Simulation summary

[r²SCAN with spin–orbit coupling] orthorhombic Ag2SiSe3 (space group No. 36), electron transport: Seebeck coefficient at 900 K and a carrier concentration of 1e+18 cm⁻³ = -411 μV K⁻¹, Seebeck coefficient at 900 K and a carrier concentration of 1e+19 cm⁻³ = -227 μV K⁻¹, Seebeck coefficient at 900 K and a carrier concentration of 1e+20 cm⁻³ = -89 μV K⁻¹
[r2SCAN] cubic Co23B6 (space group No. 225), neutral point defect V_B, boron chemical potential at its upper limit: defect formation enthalpy ΔH_f = 1.44 eV
[r2SCAN] hexagonal In5PdY3 (space group No. 189) (remark: without LO-TO splitting): highest Γ-point phonon frequency = 168 1/cm
[r2SCAN] orthorhombic CoThC2 (space group No. 38): Co quadrupolar coupling constant C_Q (absolute value) = 44.8 MHz, highest Co NQR frequency = 9.59 MHz, EFG tensor eigenvalue V_zz for C = -1.82 ×10²¹ V/m², asymmetry parameter of the electric field gradient at C = 0.83
[r²SCAN+rVV10] Fr2CdS2 (space group Ibam): splitting of the top two valence bands = 0.00 eV
[HSE06] orthorhombic La2SrO4 (space group No. 64): calculated energy gap = 4.19 eV
[r²SCAN+D3(BJ)-ATM+SOC] triclinic C10H6Br2AgI4N2 (space group No. 2), at 1 GPa (remark: doubtful: the average over energy may be far from the value at the Fermi level itself, and can even change the other way): average DOS within approximately ±0.4 eV of the Fermi level = 0.116 states/eV per atom
[r²SCAN with hybrid band edges] amorphous Y0.8Sc0.2O0.91N0.39 on 4H-SiC (remark: a learned potential made the glass): valence band offset (hole barrier) = 0.574 eV
[r2SCAN] tetragonal Ga3V2 (space group No. 83) (remark: metallic, and in good metals electrons carry most of the heat): B/G = 1.55, longitudinal wave speed c_L = 5.63 km/s, speed of sound (transverse waves) = 3.32 km/s, average speed of sound = 3.68 km/s, Θ_D = 451 K, κ_L,min = 1.2 W m-1 K-1
[r2SCAN] tetragonal Ag3IrMg4 (space group No. 123): atomic volume = 17.1 Å3/atom
[r2SCAN] monoclinic Sn2Mn2Sc2C (space group No. 12): bulk modulus B_0 = 80 GPa
[r²SCAN+rVV10] monoclinic Zn4Mg2TeSSe4 (space group No. 12): average DOS within approximately ±0.4 eV of the Fermi level = 0.139 states/eV per atom
[r2SCAN] SrZnV2O7 (space group P21/c): enthalpy of formation = -2.64 eV/atom
[r2SCAN] monoclinic PuNiLaS4 (space group No. 11): distance between the nearest nickel and sulfur atoms = 2.18 angstrom, distance between the nearest plutonium and sulfur atoms = 2.78 angstrom, distance between the nearest lanthanum and sulfur atoms = 2.86 angstrom
[r2SCAN] tetragonal AlCo2FeC (space group No. 123), +1% isotropic strain within the (100) plane: lowest optical-branch frequency at the BZ center (negative for an imaginary mode) = 97.38 1/cm
[r²SCAN and r²SCAN+rVV10] monoclinic YBa3Sb3 (space group No. 15): low-frequency dielectric constant = 19.9